| Compound | Symmetry | Method | Remark | Result |
|---|---|---|---|---|
| CdBeTe₂ (cadmium beryllium telluride) | I4̄2d | r2SCAN and r2SCAN+rVV10 | signs depend on the cell's orientation | Pockels coefficient r63 -3.11 pm/V; Pockels coefficient r41 -2.51 pm/V |
| LuYO3 | C2 | r2SCAN | signs depend on the cell's orientation | Pockels coefficient r32 -0.23 pm/V; Pockels coefficient r22 -0.12 pm/V; Pockels coefficient r43 -0.09 pm/V; Pockels coefficient r61 0.07 pm/V; Pockels coefficient r12 0.06 pm/V; Pockels coefficient r52 -0.01 pm/V |
| Ba1 Cu2 Ge1 S4 | P3₁21 | r2SCAN | signs depend on the cell's orientation | Pockels coefficient r11 -0.57 pm/V; Pockels coefficient r41 -0.25 pm/V |
| GaPSeS3 | P1 | r2SCAN | signs depend on the cell's orientation | Pockels coefficient r42 -1.55 pm/V; Pockels coefficient r11 1.03 pm/V; Pockels coefficient r32 0.71 pm/V; Pockels coefficient r22 0.67 pm/V; Pockels coefficient r43 0.65 pm/V; Pockels coefficient r53 0.44 pm/V |
| Ba1 Bi1 Cl1 O6 Se2 | Cmc2₁ | r2SCAN | signs depend on the cell's orientation | Pockels coefficient r33 -7.82 pm/V; Pockels coefficient r51 -6.06 pm/V; Pockels coefficient r42 -1.50 pm/V; Pockels coefficient r23 0.26 pm/V; Pockels coefficient r13 -0.11 pm/V |
| C6H4MoN6O8Zn2 | I-42m | r2SCAN and r2SCAN+rVV10 | signs depend on the cell's orientation | Pockels coefficient r63 0.55 pm/V; Pockels coefficient r41 0.21 pm/V |
| Ag2 Cd1 S1 Se3 Si1 | Cm | r2SCAN and r2SCAN+rVV10 | signs depend on the cell's orientation | Pockels coefficient r53 0.87 pm/V; Pockels coefficient r62 0.53 pm/V; Pockels coefficient r33 -0.04 pm/V; Pockels coefficient r21 -0.02 pm/V |
| HfZrO₄ (hafnium zirconium oxide) | I4₁md | r2SCAN | signs depend on the cell's orientation | Pockels coefficient r51 -0.07 pm/V; Pockels coefficient r33 -0.02 pm/V; Pockels coefficient r13 0.00 pm/V |
| Ta4Ir5Sb5 | I-4 | r2SCAN | signs depend on the cell's orientation | Pockels coefficient r41 0.39 pm/V; Pockels coefficient r63 0.36 pm/V; Pockels coefficient r51 -0.28 pm/V; Pockels coefficient r13 -0.23 pm/V |
| Ca1 N2 O1 W1 | P1 | r2SCAN | signs depend on the cell's orientation | Pockels coefficient r33 -42.0 pm/V; Pockels coefficient r13 -23.3 pm/V; Pockels coefficient r51 -17.1 pm/V; Pockels coefficient r23 -13.4 pm/V; Pockels coefficient r31 10.6 pm/V; Pockels coefficient r12 -8.92 pm/V |
| Ag2 S4 Si1 Sr1 | I222 | r2SCAN | signs depend on the cell's orientation | Pockels coefficient r52 -2.75 pm/V; Pockels coefficient r41 -1.73 pm/V; Pockels coefficient r63 -1.47 pm/V |
| AgZn₂GaO₄ (silver zinc gallium oxide) | I4̄2m | r2SCAN | signs depend on the cell's orientation | Pockels coefficient r63 -11.2 pm/V; Pockels coefficient r41 -10.4 pm/V |